Computed values

melt-quenched amorphous Zr–Cu–Al–Ni (55 at.% Zr, 30 at.% Cu, 10 at.% Al and 5 at.% Ni) by r2SCAN (remark: a learned potential made the glass; this method failed its lab check) -> thermal conductivity at 600 K 9.27 W m-1 K-1
amorphous Ni56B23Mo21 by r2SCAN (remark: a learned potential made the glass; this method failed its lab check) -> thermal conductivity at 100 K 2.28 W m-1 K-1, thermal conductivity at 150 K 3.28 W m-1 K-1, thermal conductivity at 200 K 4.20 W m-1 K-1, thermal conductivity at 250 K 5.10 W m-1 K-1, thermal conductivity at 400 K 7.76 W m-1 K-1, thermal conductivity at 500 K 9.53 W m-1 K-1